Task: estimate the r2SCAN+rVV10 result for C$_{14}$H$_8$N$_2$ in C2/c, monoclinic.
Answer: nitrogen electric field gradient (V$_{zz}$) -7.80 ×10²¹ V/m², EFG asymmetry parameter η at the N site 0.14, unsigned quadrupole coupling constant (QCC) of N 3.86 MHz and highest pure quadrupole resonance frequency of nitrogen 3.02 MHz

Q: What does r2SCAN meta-GGA give for Co$_4$TaSc in F$\bar{4}$3m, cubic?
A: The scandium electric field gradient (V$_{zz}$) is 0.00 ×10²¹ V/m², the tantalum electric field gradient (V$_{zz}$) is 0.00 ×10²¹ V/m², the cobalt electric field gradient (V$_{zz}$) is -4.66 ×10²¹ V/m², the EFG asymmetry parameter η at the Co site is 0.00, the unsigned quadrupole coupling constant (QCC) of Co is 47.3 MHz and the highest pure quadrupole resonance frequency of cobalt is 10.1 MHz.

Q: What does r2SCAN+U give for CeNa$_3$I$_4$Br$_2$ in C2, monoclinic?
A: The bromine electric field gradient (V$_{zz}$) is 7.85 ×10²¹ V/m², the EFG asymmetry parameter η at the Br site is 0.25, the unsigned quadrupole coupling constant (QCC) of Br is 58.6 MHz and the highest pure quadrupole resonance frequency of bromine is 29.6 MHz.

Q: What does r2SCAN meta-GGA give for Au$_2$RbF$_7$ in C2/c, monoclinic?
A: The rubidium electric field gradient (V$_{zz}$) is 1.18 ×10²¹ V/m², the EFG asymmetry parameter η at the Rb site is 0.69, the unsigned quadrupole coupling constant (QCC) of Rb is 3.80 MHz and the highest pure quadrupole resonance frequency of rubidium is 2.05 MHz.

Q: What does r2SCAN meta-GGA give for AlCuTi in P$\bar{6}$2m, hexagonal?
A: The titanium electric field gradient (V$_{zz}$) is -4.56 ×10²¹ V/m², the EFG asymmetry parameter η at the Ti site is 0.29, the unsigned quadrupole coupling constant (QCC) of Ti is 27.2 MHz, the highest pure quadrupole resonance frequency of titanium is 5.78 MHz, the aluminum electric field gradient (V$_{zz}$) is 1.27 ×10²¹ V/m² and the EFG asymmetry parameter η at the Al site is 0.64.

Task: estimate the r2SCAN meta-GGA result for SnIr$_2$Zr$_2$ in P4/mbm, tetragonal.
Answer: zirconium electric field gradient (V$_{zz}$) 11.1 ×10²¹ V/m², EFG asymmetry parameter η at the Zr site 0.53, unsigned quadrupole coupling constant (QCC) of Zr 47.2 MHz, highest pure quadrupole resonance frequency of zirconium 13.5 MHz, tin electric field gradient (V$_{zz}$) 6.98 ×10²¹ V/m² and EFG asymmetry parameter η at the Sn site 0.00

Q: What does r2SCAN+rVV10 give for NbAgRb$_2$S$_4$ in Fddd, orthorhombic?
A: The niobium electric field gradient (V$_{zz}$) is -1.74 ×10²¹ V/m², the EFG asymmetry parameter η at the Nb site is 0.40, the unsigned quadrupole coupling constant (QCC) of Nb is 13.5 MHz, the highest pure quadrupole resonance frequency of niobium is 2.21 MHz, the sulfur electric field gradient (V$_{zz}$) is 4.76 ×10²¹ V/m² and the EFG asymmetry parameter η at the S site is 0.36.

Q: What does r2SCAN meta-GGA give for La12Si6Bi in Im-3?
A: The bismuth electric field gradient (V$_{zz}$) is 0.00 ×10²¹ V/m².

Q: What does r2SCAN+rVV10 give for YLaAs$_2$ in R$\bar{3}$m, rhombohedral?
A: The lanthanum electric field gradient (V$_{zz}$) is 0.07 ×10²¹ V/m², the EFG asymmetry parameter η at the La site is 0.00, the unsigned quadrupole coupling constant (QCC) of La is 0.374 MHz, the highest pure quadrupole resonance frequency of lanthanum is 0.080 MHz, the yttrium electric field gradient (V$_{zz}$) is -0.09 ×10²¹ V/m² and the EFG asymmetry parameter η at the Y site is 0.00.

Task: estimate the r2SCAN meta-GGA result for MnV$_2$B$_2$ in Immm, orthorhombic.
Answer: vanadium electric field gradient (V$_{zz}$) -1.21 ×10²¹ V/m², EFG asymmetry parameter η at the V site 0.87, unsigned quadrupole coupling constant (QCC) of V 1.52 MHz, highest pure quadrupole resonance frequency of vanadium 0.299 MHz, manganese electric field gradient (V$_{zz}$) -1.39 ×10²¹ V/m² and EFG asymmetry parameter η at the Mn site 0.35

Q: What does r2SCAN meta-GGA give for Rb2SrMgH6 in Fm-3m?
A: The rubidium electric field gradient (V$_{zz}$) is 0.00 ×10²¹ V/m², the strontium electric field gradient (V$_{zz}$) is 0.00 ×10²¹ V/m², the magnesium electric field gradient (V$_{zz}$) is 0.00 ×10²¹ V/m², the hydrogen electric field gradient (V$_{zz}$) is 0.45 ×10²¹ V/m², the EFG asymmetry parameter η at the H site is 0.00 and the unsigned quadrupole coupling constant (QCC) of H is 0.031 MHz.

Q: What does r2SCAN+rVV10 give for La2CuSe4 in P21/m?
A: The copper electric field gradient (V$_{zz}$) is 3.69 ×10²¹ V/m², the EFG asymmetry parameter η at the Cu site is 0.75, the unsigned quadrupole coupling constant (QCC) of Cu is 19.6 MHz and the highest pure quadrupole resonance frequency of copper is 10.7 MHz.

Task: estimate the r2SCAN+rVV10 result for PuCdRbTe$_3$ in Cmcm, orthorhombic.
Answer: rubidium electric field gradient (V$_{zz}$) -0.40 ×10²¹ V/m², EFG asymmetry parameter η at the Rb site 0.76, unsigned quadrupole coupling constant (QCC) of Rb 1.29 MHz, highest pure quadrupole resonance frequency of rubidium 0.706 MHz, cadmium electric field gradient (V$_{zz}$) -5.41 ×10²¹ V/m² and EFG asymmetry parameter η at the Cd site 0.39

Task: estimate the r2SCAN meta-GGA result for ordered Hf$_{0.5}$Ti$_{1.5}$Al in P$\bar{3}$m1, trigonal.
Answer: hafnium electric field gradient (V$_{zz}$) -3.25 ×10²¹ V/m², EFG asymmetry parameter η at the Hf site 0.00, unsigned quadrupole coupling constant (QCC) of Hf 265 MHz, highest pure quadrupole resonance frequency of hafnium 56.7 MHz, aluminum electric field gradient (V$_{zz}$) 1.00 ×10²¹ V/m² and EFG asymmetry parameter η at the Al site 0.00

Q: What does r2SCAN meta-GGA give for Pb$_5$P$_3$O$_{12}$Br in P6$_3$/m, hexagonal?
A: The phosphorus electric field gradient (V$_{zz}$) is 1.74 ×10²¹ V/m², the EFG asymmetry parameter η at the P site is 0.66, the bromine electric field gradient (V$_{zz}$) is 1.58 ×10²¹ V/m², the EFG asymmetry parameter η at the Br site is 0.00, the unsigned quadrupole coupling constant (QCC) of Br is 11.8 MHz and the highest pure quadrupole resonance frequency of bromine is 5.90 MHz.

Q: What does r2SCAN meta-GGA give for GaMoNb$_3$ in Imma, orthorhombic?
A: The molybdenum electric field gradient (V$_{zz}$) is 0.58 ×10²¹ V/m², the EFG asymmetry parameter η at the Mo site is 0.11, the unsigned quadrupole coupling constant (QCC) of Mo is 0.306 MHz and the highest pure quadrupole resonance frequency of molybdenum is 0.092 MHz.

Q: What does r2SCAN meta-GGA give for AlRuHf in Cmcm, orthorhombic?
A: The hafnium electric field gradient (V$_{zz}$) is 17.8 ×10²¹ V/m², the EFG asymmetry parameter η at the Hf site is 0.24, the unsigned quadrupole coupling constant (QCC) of Hf is 1448 MHz, the highest pure quadrupole resonance frequency of hafnium is 309 MHz, the ruthenium electric field gradient (V$_{zz}$) is -3.37 ×10²¹ V/m² and the EFG asymmetry parameter η at the Ru site is 0.07.

Q: What does r2SCAN meta-GGA give for Zr3Co2Sn3 in Cmcm?
A: The cobalt electric field gradient (V$_{zz}$) is -5.03 ×10²¹ V/m², the EFG asymmetry parameter η at the Co site is 0.58, the unsigned quadrupole coupling constant (QCC) of Co is 51.1 MHz and the highest pure quadrupole resonance frequency of cobalt is 10.6 MHz.

Task: estimate the r2SCAN meta-GGA result for AlGa$_2$Fe$_5$ in I4/mmm, tetragonal.
Answer: gallium electric field gradient (V$_{zz}$) -2.01 ×10²¹ V/m², EFG asymmetry parameter η at the Ga site 0.00, unsigned quadrupole coupling constant (QCC) of Ga 8.32 MHz, highest pure quadrupole resonance frequency of gallium 4.16 MHz, aluminum electric field gradient (V$_{zz}$) 1.55 ×10²¹ V/m² and EFG asymmetry parameter η at the Al site 0.00

Q: What does r2SCAN meta-GGA give for CuPt$_6$Ti$_5$ in Immm, orthorhombic?
A: The copper electric field gradient (V$_{zz}$) is 0.55 ×10²¹ V/m², the unsigned quadrupole coupling constant (QCC) of Cu is 2.93 MHz and the highest pure quadrupole resonance frequency of copper is 1.48 MHz.

Q: What does r2SCAN+rVV10 give for C$_2$H$_5$ClZn in Pbca, orthorhombic?
A: The zinc electric field gradient (V$_{zz}$) is -13.8 ×10²¹ V/m², the EFG asymmetry parameter η at the Zn site is 0.20, the unsigned quadrupole coupling constant (QCC) of Zn is 40.7 MHz, the highest pure quadrupole resonance frequency of zinc is 12.1 MHz, the chlorine electric field gradient (V$_{zz}$) is -7.10 ×10²¹ V/m² and the EFG asymmetry parameter η at the Cl site is 0.67.

Q: What does r2SCAN meta-GGA give for Au$_4$CaSi in Cmcm, orthorhombic?
A: The calcium electric field gradient (V$_{zz}$) is -0.73 ×10²¹ V/m², the EFG asymmetry parameter η at the Ca site is 0.59, the unsigned quadrupole coupling constant (QCC) of Ca is 0.721 MHz, the highest pure quadrupole resonance frequency of calcium is 0.149 MHz, the silicon electric field gradient (V$_{zz}$) is 1.17 ×10²¹ V/m² and the EFG asymmetry parameter η at the Si site is 0.60.

Task: estimate the r2SCAN meta-GGA result for ZnPdRhZr in I$\bar{4}$m2, tetragonal.
Answer: palladium electric field gradient (V$_{zz}$) 3.54 ×10²¹ V/m², EFG asymmetry parameter η at the Pd site 0.00, unsigned quadrupole coupling constant (QCC) of Pd 56.5 MHz, highest pure quadrupole resonance frequency of palladium 17.0 MHz, zinc electric field gradient (V$_{zz}$) -1.77 ×10²¹ V/m² and EFG asymmetry parameter η at the Zn site 0.00

Q: What does r2SCAN meta-GGA give for InRu$_5$Y$_2$B$_2$ in P4/mbm, tetragonal?
A: The yttrium electric field gradient (V$_{zz}$) is 9.80 ×10²¹ V/m², the EFG asymmetry parameter η at the Y site is 0.52, the indium electric field gradient (V$_{zz}$) is 6.15 ×10²¹ V/m², the EFG asymmetry parameter η at the In site is 0.00, the unsigned quadrupole coupling constant (QCC) of In is 115 MHz and the highest pure quadrupole resonance frequency of indium is 19.1 MHz.

Q: What does r2SCAN meta-GGA give for TiRb$_2$Cl$_2$F$_4$ in C2/m, monoclinic?
A: The fluorine electric field gradient (V$_{zz}$) is 4.30 ×10²¹ V/m² and the EFG asymmetry parameter η at the F site is 0.67.

Q: What does r2SCAN+U give for Ti$_3$MgLa$_4$O$_{12}$ in P$\bar{1}$, triclinic?
A: The magnesium electric field gradient (V$_{zz}$) is -0.64 ×10²¹ V/m², the EFG asymmetry parameter η at the Mg site is 0.29, the unsigned quadrupole coupling constant (QCC) of Mg is 3.06 MHz and the highest pure quadrupole resonance frequency of magnesium is 0.903 MHz.

Q: What does r2SCAN meta-GGA give for Zr$_4$ScS$_8$ in R$\bar{3}$m, rhombohedral?
A: The scandium electric field gradient (V$_{zz}$) is 0.74 ×10²¹ V/m², the EFG asymmetry parameter η at the Sc site is 0.00, the unsigned quadrupole coupling constant (QCC) of Sc is 3.96 MHz and the highest pure quadrupole resonance frequency of scandium is 0.848 MHz.

Task: estimate the r2SCAN meta-GGA result for Cs$_2$CeB$_2$O$_6$ in R$\bar{3}$m, rhombohedral.
Answer: cesium electric field gradient (V$_{zz}$) 7.03 ×10²¹ V/m², EFG asymmetry parameter η at the Cs site 0.00, unsigned quadrupole coupling constant (QCC) of Cs 0.583 MHz, highest pure quadrupole resonance frequency of cesium 0.125 MHz, cerium electric field gradient (V$_{zz}$) 9.03 ×10²¹ V/m² and EFG asymmetry parameter η at the Ce site 0.00

Task: estimate the r2SCAN meta-GGA result for Sc2W4Al3C3 in C2/c.
Answer: scandium electric field gradient (V$_{zz}$) 1.51 ×10²¹ V/m², EFG asymmetry parameter η at the Sc site 0.92, unsigned quadrupole coupling constant (QCC) of Sc 8.01 MHz and highest pure quadrupole resonance frequency of scandium 1.56 MHz

Q: What does r2SCAN meta-GGA give for RhY$_2$Si$_3$ in Fmmm, orthorhombic?
A: The rhodium electric field gradient (V$_{zz}$) is 12.0 ×10²¹ V/m² and the EFG asymmetry parameter η at the Rh site is 0.14.

Task: estimate the r2SCAN meta-GGA result for IrRu$_4$Co in Amm2, orthorhombic.
Answer: cobalt electric field gradient (V$_{zz}$) -0.59 ×10²¹ V/m², EFG asymmetry parameter η at the Co site 0.81, unsigned quadrupole coupling constant (QCC) of Co 6.00 MHz and highest pure quadrupole resonance frequency of cobalt 1.20 MHz

Q: What does r2SCAN meta-GGA give for Pt$_3$Hf$_2$Sc in Pmmn, orthorhombic?
A: The scandium electric field gradient (V$_{zz}$) is 1.14 ×10²¹ V/m², the EFG asymmetry parameter η at the Sc site is 0.88, the unsigned quadrupole coupling constant (QCC) of Sc is 6.09 MHz and the highest pure quadrupole resonance frequency of scandium is 1.20 MHz.